Simulation summary

r2SCAN gives Mg2Zn2Ga3 (C2/m) an energy above hull of 104 meV/atom, a cohesive energy of 2.16 eV/atom, a states at Fermi level of 0.32 per eV per atom, an unenhanced Sommerfeld coefficient of 5.25 mJ/(mol K²) and a density of 5.17 g/cm³.
r2SCAN gives ErCuSb<sub>2</sub> (#129) (remark: 4f levels left out) an energy above hull of 9 meV/atom, a states at Fermi level of 0.29 per eV per atom, an unenhanced Sommerfeld coefficient of 2.76 mJ/(mol K²), a density of 8.82 g/cm³ and a formation energy with spin-orbit coupling of -0.660 eV/atom.
r2SCAN+rVV10 predicts that AgAuS<sub>2</sub> (#12) has an energy above hull of 5 meV/atom, a cohesive energy of 3.39 eV/atom, a states at Fermi level of 0.10 per eV per atom, an unenhanced Sommerfeld coefficient of 0.92 mJ/(mol K²), a density of 7.65 g/cm³ and a formation energy with spin-orbit coupling of -0.114 eV/atom.
r2SCAN predicts that NbRhIr<sub>2</sub> (#123) has an energy above hull of 3 meV/atom, a cohesive energy of 7.18 eV/atom, a states at Fermi level of 0.37 per eV per atom, an unenhanced Sommerfeld coefficient of 3.48 mJ/(mol K²), a density of 16.39 g/cm³ and a formation energy with spin-orbit coupling of -0.647 eV/atom.
r2SCAN gives TiAu<sub>3</sub>Al<sub>2</sub> (#194) an energy above hull of 88 meV/atom, a cohesive energy of 4.09 eV/atom, a states at Fermi level of 0.47 per eV per atom, an unenhanced Sommerfeld coefficient of 6.72 mJ/(mol K²), a density of 11.47 g/cm³ and a formation energy with spin-orbit coupling of -0.428 eV/atom.
r2SCAN gives LaPd<sub>6</sub>Si<sub>6</sub> (#72) an energy above hull of 0.0 meV/atom, a cohesive energy of 5.04 eV/atom, a states at Fermi level of 0.25 per eV per atom, an unenhanced Sommerfeld coefficient of 7.5 mJ/(mol K²) and a density of 7.72 g/cm³.
r2SCAN predicts that Co<sub>5</sub>Pt<sub>7</sub> (#8) has an energy above hull of 44 meV/atom, a cohesive energy of 5.38 eV/atom, a states at Fermi level of 0.61 per eV per atom, an unenhanced Sommerfeld coefficient of 17.4 mJ/(mol K²), a density of 16.7 g/cm³ and a formation energy with spin-orbit coupling of -0.089 eV/atom.
r2SCAN predicts that Sc<sub>2</sub>CoIr<sub>5</sub>B<sub>2</sub> (#127) has an energy above hull of 17 meV/atom, a cohesive energy of 6.83 eV/atom, a states at Fermi level of 0.26 per eV per atom, an unenhanced Sommerfeld coefficient of 6.1 mJ/(mol K²), a density of 14.24 g/cm³ and a formation energy with spin-orbit coupling of -0.734 eV/atom.
r2SCAN gives CaPtSi<sub>2</sub> (#63) an energy above hull of 10 meV/atom, a cohesive energy of 5.13 eV/atom, a states at Fermi level of 0.37 per eV per atom, an unenhanced Sommerfeld coefficient of 3.44 mJ/(mol K²), a density of 6.50 g/cm³ and a formation energy with spin-orbit coupling of -0.855 eV/atom.
r2SCAN gives V<sub>5</sub>Cr<sub>4</sub>Pd (#123) an energy above hull of 52 meV/atom, a cohesive energy of 4.16 eV/atom, a states at Fermi level of 0.86 per eV per atom, an unenhanced Sommerfeld coefficient of 20.3 mJ/(mol K²) and a density of 7.21 g/cm³.
r2SCAN gives ordered Mg<sub>1.5</sub>Zn<sub>0.5</sub>Cu (#123) an energy above hull of 82 meV/atom, a cohesive energy of 2.47 eV/atom, a states at Fermi level of 0.28 per eV per atom, an unenhanced Sommerfeld coefficient of 1.95 mJ/(mol K²) and a density of 4.63 g/cm³.
r2SCAN gives La<sub>4</sub>Fe<sub>3</sub>In<sub>16</sub> (#123) an energy above hull of 55 meV/atom, a cohesive energy of 3.33 eV/atom, a states at Fermi level of 0.41 per eV per atom, an unenhanced Sommerfeld coefficient of 22.3 mJ/(mol K²) and a density of 7.50 g/cm³.
r2SCAN predicts that ScNiIrSi<sub>3</sub> (#139) has an energy above hull of 37 meV/atom, a cohesive energy of 5.75 eV/atom, a states at Fermi level of 0.34 per eV per atom, an unenhanced Sommerfeld coefficient of 4.86 mJ/(mol K²), a density of 7.02 g/cm³ and a formation energy with spin-orbit coupling of -0.775 eV/atom.
r2SCAN gives ScZrRu2 (Fm-3m) an energy above hull of 0.0 meV/atom, a cohesive energy of 6.28 eV/atom, a states at Fermi level of 0.39 per eV per atom, an unenhanced Sommerfeld coefficient of 3.72 mJ/(mol K²) and a density of 8.39 g/cm³.
r2SCAN predicts that Cu<sub>3</sub>Zn<sub>4</sub>Ga (#51) has an energy above hull of 64 meV/atom, a cohesive energy of 2.61 eV/atom, a states at Fermi level of 0.22 per eV per atom, an unenhanced Sommerfeld coefficient of 4.08 mJ/(mol K²) and a density of 8.32 g/cm³.
r2SCAN gives CeNiNpS4 (P21/m) an energy above hull of 79 meV/atom, a cohesive energy of 5.26 eV/atom, a states at Fermi level of 0.34 per eV per atom, an unenhanced Sommerfeld coefficient of 5.67 mJ/(mol K²), a density of 6.57 g/cm³ and a formation energy with spin-orbit coupling of -1.693 eV/atom.
r2SCAN gives Ca3Ni4Cu4 (I-43m) an energy above hull of 61 meV/atom, a cohesive energy of 3.73 eV/atom, a states at Fermi level of 0.18 per eV per atom, an unenhanced Sommerfeld coefficient of 4.6 mJ/(mol K²) and a density of 5.42 g/cm³.
r2SCAN predicts that CeNiGa (#62) has an energy above hull of 26 meV/atom, a cohesive energy of 4.40 eV/atom, a states at Fermi level of 1.18 per eV per atom, an unenhanced Sommerfeld coefficient of 8.34 mJ/(mol K²) and a density of 8.11 g/cm³.
r2SCAN gives PrCoGe<sub>2</sub> (#63) an energy above hull of 0.0 meV/atom, a states at Fermi level of 0.37 per eV per atom, an unenhanced Sommerfeld coefficient of 3.52 mJ/(mol K²), a density of 7.62 g/cm³ and a net moment without 4f moments of 0.00 μB per formula unit.
r2SCAN gives Au<sub>2</sub>NiAl (#123) an energy above hull of 97 meV/atom, a cohesive energy of 4.01 eV/atom, a states at Fermi level of 0.46 per eV per atom, an unenhanced Sommerfeld coefficient of 4.32 mJ/(mol K²), a density of 13.52 g/cm³ and a formation energy with spin-orbit coupling of -0.266 eV/atom.
r2SCAN predicts that Ca<sub>2</sub>Ni<sub>12</sub>Si<sub>7</sub> (#174) has an energy above hull of 24 meV/atom, a cohesive energy of 4.98 eV/atom, a states at Fermi level of 0.57 per eV per atom, an unenhanced Sommerfeld coefficient of 28.6 mJ/(mol K²) and a density of 6.15 g/cm³.
r2SCAN gives Y<sub>2</sub>CoPt<sub>3</sub>Si<sub>4</sub> (#115) an energy above hull of 0.0 meV/atom, a cohesive energy of 5.94 eV/atom, a states at Fermi level of 0.38 per eV per atom, an unenhanced Sommerfeld coefficient of 9.0 mJ/(mol K²), a density of 9.32 g/cm³ and a formation energy with spin-orbit coupling of -1.074 eV/atom.
r2SCAN predicts that ScMoGa (Imma) has an energy above hull of 74 meV/atom, a cohesive energy of 4.55 eV/atom, a states at Fermi level of 0.65 per eV per atom, an unenhanced Sommerfeld coefficient of 4.62 mJ/(mol K²) and a density of 6.63 g/cm³.
r2SCAN+U gives Pb<sub>2</sub>MgFeO<sub>6</sub> (#146) an energy above hull of 73 meV/atom, a states at Fermi level of 0.05 per eV per atom, an unenhanced Sommerfeld coefficient of 1.1 mJ/(mol K²), a density of 7.96 g/cm³ and a formation energy with spin-orbit coupling of -1.541 eV/atom.
r2SCAN predicts that Zr<sub>3</sub>Ir<sub>2</sub>Cu (#65) has an energy above hull of 96 meV/atom, a cohesive energy of 6.52 eV/atom, a states at Fermi level of 0.63 per eV per atom, an unenhanced Sommerfeld coefficient of 8.88 mJ/(mol K²), a density of 11.3 g/cm³ and a formation energy with spin-orbit coupling of -0.650 eV/atom.
r2SCAN gives W<sub>2</sub>Rh<sub>3</sub>Pt<sub>3</sub> (#6) an energy above hull of 37 meV/atom, a cohesive energy of 6.42 eV/atom, a states at Fermi level of 0.98 per eV per atom, an unenhanced Sommerfeld coefficient of 18.48 mJ/(mol K²), a density of 17.88 g/cm³ and a formation energy with spin-orbit coupling of -0.250 eV/atom.
r2SCAN gives TaMnFeCo (F-43m) an energy above hull of 72 meV/atom, a cohesive energy of 5.27 eV/atom, a states at Fermi level of 0.44 per eV per atom, an unenhanced Sommerfeld coefficient of 4.16 mJ/(mol K²), a density of 11.25 g/cm³ and a formation energy with spin-orbit coupling of -0.132 eV/atom.
r2SCAN predicts that Y<sub>3</sub>Rh<sub>6</sub>Si<sub>5</sub> (#59) has an energy above hull of 61 meV/atom, a cohesive energy of 5.99 eV/atom, a states at Fermi level of 0.37 per eV per atom, an unenhanced Sommerfeld coefficient of 12.2 mJ/(mol K²) and a density of 7.24 g/cm³.
r2SCAN predicts that Y2MgIn9 (P4/mmm) has an energy above hull of 26 meV/atom, a cohesive energy of 2.98 eV/atom, a states at Fermi level of 0.43 per eV per atom, an unenhanced Sommerfeld coefficient of 12.1 mJ/(mol K²) and a density of 6.99 g/cm³.
r2SCAN predicts that La<sub>4</sub>NS<sub>3</sub> (#65) has an energy above hull of 35 meV/atom, a cohesive energy of 5.85 eV/atom, a states at Fermi level of 0.43 per eV per atom, an unenhanced Sommerfeld coefficient of 8.16 mJ/(mol K²) and a density of 5.80 g/cm³.
r2SCAN+U predicts that Ni3TeO8 (P2) has an energy above hull of 165 meV/atom, a states at Fermi level of 0.03 per eV per atom, an unenhanced Sommerfeld coefficient of 0.8 mJ/(mol K²), a density of 6.06 g/cm³ and a formation energy with spin-orbit coupling of -0.882 eV/atom.
r2SCAN gives NbMnRh2 (P4/mmm) an energy above hull of 0.0 meV/atom, a cohesive energy of 5.61 eV/atom, a states at Fermi level of 0.53 per eV per atom, an unenhanced Sommerfeld coefficient of 5.04 mJ/(mol K²) and a density of 9.93 g/cm³.